First-principles data

Q: What does r²SCAN give for tetragonal Ba5In2As [#140]?
A: The number of 4s electrons per arsenic atom in filled states is 1.9, the As 4s-band center vs. EF (occupied states) is -9.82 eV, the number of 4p electrons per arsenic atom in filled states is 4.9 and the As 4p-band center vs. EF (occupied states) is -1.87 eV.

Task: estimate the r²SCAN result for orthorhombic Ba2Au3Ga [#25].
Answer: number of 4p electrons per gallium atom in filled states 2.6 and Ga 4p-band center vs. EF (occupied states) -2.27 eV

Task: estimate the r²SCAN result for rhombohedral Nb2MnCo3 [#166].
Answer: number of 4d electrons per niobium atom in filled states 4.4, Nb 4d-band center vs. EF (occupied states) -2.46 eV, number of 3d electrons per manganese atom in filled states 5.8, Mn 3d-band center vs. EF (occupied states) -2.62 eV, number of 3d electrons per cobalt atom in filled states 7.8 and Co 3d-band center vs. EF (occupied states) -2.56 eV

Task: estimate the r²SCAN result for pyrite-type NiS2.
Answer: number of 3d electrons per nickel atom in filled states 8.5, Ni 3d-band center vs. VBM (occupied states) -2.76 eV, number of 3p electrons per sulfur atom in filled states 4.5 and S 3p-band center vs. VBM (occupied states) -4.54 eV

Q: What does r²SCAN give for tetragonal Mg2RhSi2 [#127]?
A: The number of 4d electrons per rhodium atom in filled states is 8.6, the Rh 4d-band center vs. EF (occupied states) is -2.68 eV, the number of 3p electrons per silicon atom in filled states is 3.5 and the Si 3p-band center vs. EF (occupied states) is -3.33 eV.

Q: What does r²SCAN give for orthorhombic VWCr3 [#63]?
A: The number of 3d electrons per vanadium atom in filled states is 3.8, the V 3d-band center vs. EF (occupied states) is -1.78 eV, the number of 5d electrons per tungsten atom in filled states is 5.0, the W 5d-band center vs. EF (occupied states) is -2.67 eV, the number of 3d electrons per chromium atom in filled states is 5.1 and the Cr 3d-band center vs. EF (occupied states) is -2.01 eV.

Task: estimate the r²SCAN result for orthorhombic Ba4Ir3O10 [#64].
Answer: number of 5p electrons per barium atom in filled states 5.9, Ba 5p-band center vs. EF (occupied states) -12.29 eV, number of 5d electrons per iridium atom in filled states 6.7, Ir 5d-band center vs. EF (occupied states) -4.02 eV, number of 2p electrons per oxygen atom in filled states 5.0 and O 2p-band center vs. EF (occupied states) -3.98 eV

Task: estimate the r2SCAN+U result for triclinic Mn2NbV3(PO4)6 [#1].
Answer: number of 3d electrons per manganese atom in filled states 5.1, Mn 3d-band center vs. VBM (occupied states) -3.38 eV, number of 4d electrons per niobium atom in filled states 2.5, Nb 4d-band center vs. VBM (occupied states) -6.68 eV, number of 3d electrons per vanadium atom in filled states 3.0 and V 3d-band center vs. VBM (occupied states) -2.38 eV

Task: estimate the r²SCAN result for hexagonal Mg15Sn [#187].
Answer: number of 5s electrons per tin atom in filled states 1.9, Sn 5s-band center vs. EF (occupied states) -7.50 eV, number of 5p electrons per tin atom in filled states 4.1 and Sn 5p-band center vs. EF (occupied states) -2.96 eV

Task: estimate the r2SCAN+rVV10 result for trigonal CaTi8S16 [#164].
Answer: number of 3d electrons per titanium atom in filled states 2.7, number of 3p electrons per sulfur atom in filled states 4.6 and S 3p-band center vs. EF (occupied states) -3.57 eV

Q: What does r2SCAN+U+rVV10 give for monoclinic Fe2SnBr8 [#12]?
A: The number of 3d electrons per iron atom in filled states is 6.0, the Fe 3d-band center vs. VBM (occupied states) is -5.99 eV, the number of 5s electrons per tin atom in filled states is 1.9, the Sn 5s-band center vs. VBM (occupied states) is -4.99 eV, the number of 5p electrons per tin atom in filled states is 1.5 and the number of 4p electrons per bromine atom in filled states is 5.4.

Task: estimate the r²SCAN result for orthorhombic Ce3In5 [#63].
Answer: number of 5d electrons per cerium atom in filled states 2.2, Ce 5d-band center vs. EF (occupied states) -1.67 eV, number of 4f electrons per cerium atom in filled states 1.1, Ce 4f-band center vs. EF (occupied states) -0.45 eV, number of 5s electrons per indium atom in filled states 1.1 and In 5s-band center vs. EF (occupied states) -5.20 eV

Q: What does r²SCAN give for Pa8TiS17 [C2/m]?
A: The number of 6d electrons per protactinium atom in filled states is 2.4, the number of 5f electrons per protactinium atom in filled states is 1.8, the Pa 5f-band center vs. EF (occupied states) is -1.53 eV, the number of 3d electrons per titanium atom in filled states is 2.7, the Ti 3d-band center vs. EF (occupied states) is -3.02 eV and the number of 3p electrons per sulfur atom in filled states is 4.4.

Q: What does r²SCAN give for orthorhombic Sr2AgAu [#26]?
A: The number of 4d electrons per silver atom in filled states is 9.9, the Ag 4d-band center vs. EF (occupied states) is -5.09 eV, the number of 5d electrons per gold atom in filled states is 9.9 and the Au 5d-band center vs. EF (occupied states) is -4.61 eV.

Q: What does r²SCAN give for rhombohedral Cd2ScSbO6 [#146]?
A: The number of 5p electrons per antimony atom in filled states is 1.1, the Sb 5p-band center vs. VBM (occupied states) is -4.36 eV, the number of 2p electrons per oxygen atom in filled states is 5.1 and the O 2p-band center vs. VBM (occupied states) is -2.12 eV.

Q: What does r²SCAN give for Ba8PtAu4 [R-3m]?
A: The number of 5p electrons per barium atom in filled states is 6.0, the Ba 5p-band center vs. EF (occupied states) is -14.44 eV, the number of 5d electrons per platinum atom in filled states is 9.6, the Pt 5d-band center vs. EF (occupied states) is -2.84 eV, the number of 5d electrons per gold atom in filled states is 9.8 and the Au 5d-band center vs. EF (occupied states) is -4.86 eV.